DFT results

Task: estimate the GGA-PBEsol result for tetragonal BaZnGa2Al intermetallic in I-4m2.
Answer: volume of the unit cell (10 atoms) 214.1 Å³

Task: estimate the HSE result for cubic strontium bismuth oxide Sr3BiO in Pm-3m.
Answer: volume of the conventional unit cell 139.1 Å³ and number of formula units Z 1

Task: estimate the DFT-LDA result for triclinic Cu2InAlSeS3 in P1.
Answer: unit cell volume 157.3 Å³ and number of formula units Z 1

Q: What does GGA-PBE give for monoclinic In2GeSnO7 in Cm?
A: The volume of the conventional unit cell (Z = 2) is 313.8 Å³ and the volume per atom is 14.26 Å³.

Task: estimate the PET-OMat-S (machine-learned potential) result for orthorhombic PbSn3Se2S2 in Cmmm.
Answer: volume of the unit cell (16 atoms) 431.4 Å³ and volume per atom 26.96 Å³

Q: What does DFT-LDA give for tetragonal scandium aluminum nitride Sc2AlN3 in I4/mmm?
A: The volume of the conventional unit cell is 121.1 Å³, the number of formula units Z is 2 and the volume per atom is 10.09 Å³.

Q: What does SevenNet-0 (machine-learned potential) give for tetragonal strontium palladium magnesium oxide Sr2PdMgO4 in P4/mmm?
A: The unit cell volume is 145.2 Å³ and the number of atoms in the cell is 8.

Q: What does B3LYP give for B11 TiAu?
A: The cell volume (4 atoms) is 69.80 Å³ and the volume per atom is 17.45 Å³.

Q: What does r2SCAN+rVV10 give for trigonal Mn2GeSe5 in P-3?
A: The cell volume V (Z = 6) is 1059 Å³.

Task: estimate the r²SCAN result for orthorhombic copper magnesium indium selenide CuMg2InSe4 in Pmn2_1.
Answer: unit cell volume 407.5 Å³, number of formula units Z 2 and volume per atom 25.47 Å³

Task: estimate the GFN1-xTB (tight binding) result for trigonal gallium indium phosphide GaInP2 in P3m1.
Answer: unit cell volume 193.1 Å³ and number of formula units Z 2

Q: What does GGA-PBEsol give for monoclinic strontium hafnium zirconium oxide Sr2HfZrO6 in C2/m?
A: The cell volume V is 272.0 Å³, the number of atoms in the cell is 20 and the volume per atom is 13.60 Å³.

Task: estimate the GGA-PBE result for cubic SrMoO3 in Pm-3m.
Answer: cell volume 63.87 Å³ and number of formula units Z 1

Task: estimate the r²SCAN result for rhombohedral cesium hydride Cs3H2 in R32.
Answer: unit cell volume (hexagonal axes) 1310 Å³ and number of atoms in the cell 30

Task: estimate the r²SCAN result for Sc3BiAs in Pnma.
Answer: unit-cell volume (Z = 4) 462.2 Å³

Task: estimate the MACE-MPA-0 (machine-learned potential) result for orthorhombic ordered Hf0.5Ti0.5Se2 in Pmn2_1.
Answer: unit cell volume 313.3 Å³ and number of atoms in the cell 12

Q: What does r²SCAN give for Ag2ZnSnS4 in I-42m?
A: The conventional cell volume is 366.7 Å³, the number of atoms in the cell is 16 and the volume per atom is 22.92 Å³.

Q: What does PET-OMat-S (machine-learned potential) give for cubic barium calcium zirconium oxide BaCaZr2O6 in Fm-3m?
A: The unit-cell volume (40 atoms) is 587.5 Å³.

Task: estimate the GGA-PBEsol result for bcc Pu (remark: not the ground state; doubtful).
Answer: unit-cell volume 49.47 Å³ and number of atoms in the cell 2

Q: What does r²SCAN give for monoclinic silver copper titanium sulfide AgCuTiS3 in P2_1/m?
A: The conventional cell volume is 219.4 Å³, the number of atoms in the cell is 12 and the volume per atom is 18.28 Å³.

Q: What does r²SCAN give for GdNiIn2 in Cmcm?
A: The cell volume is 334.1 Å³ and the number of formula units Z is 4.

Q: What does r2SCAN+D4 give for GaSe in P3m1?
A: The volume of the unit cell is 197.4 Å³, the number of formula units Z is 4 and the volume per atom is 24.68 Å³.

Task: estimate the HSE06+D3 result for orthorhombic beryllium bromide BeBr2 in Pca2_1.
Answer: unit cell volume (Z = 4) 292.4 Å³

Task: estimate the r2SCAN+rVV10 result for tetragonal indium gallium selenide InGaSe in I4/mmm.
Answer: volume of the conventional unit cell 292.9 Å³, number of formula units Z 4 and volume per atom 24.41 Å³

Q: What does MACE-MPA-0 (machine-learned potential) give for orthorhombic YCoIr4 intermetallic in Cmmm?
A: The conventional cell volume is 200.9 Å³ and the number of atoms in the cell is 12.

Q: What does r²SCAN give for monoclinic cerium yttrium neptunium oxide CeYNp2O6 in Pm?
A: The conventional cell volume (10 atoms) is 150.3 Å³.

Task: estimate the PET-OMat-S (machine-learned potential) result for monoclinic strontium vanadium oxide Sr3V2O8 in C2.
Answer: cell volume 382.6 Å³ and number of formula units Z 2

Q: What does HSE06+D3 give for rhombohedral tungsten telluride WTe2 in R3m?
A: The unit cell volume (hexagonal axes, 9 atoms) is 209.1 Å³ and the volume per atom is 23.23 Å³.

Q: What does r²SCAN give for tetragonal silver lanthanum silicide Ag2LaSi2 in P4/mmm?
A: The volume of the unit cell is 99.26 Å³, the number of atoms in the cell is 5 and the volume per atom is 19.85 Å³.

Q: What does r²SCAN give for Ti2CuNi3Al2 in P-4m2?
A: The unit-cell volume is 101.6 Å³ and the number of atoms in the cell is 8.

Task: estimate the GGA-PBEsol result for cubic lithium copper phosphide Li2CuP in F-43m.
Answer: cell volume (16 atoms) 186.2 Å³

Task: estimate the HSE result for Ga5Al2P3Sb4 in R3m.
Answer: unit cell volume (hexagonal axes) 1057 Å³, number of atoms in the cell 42 and volume per atom 25.17 Å³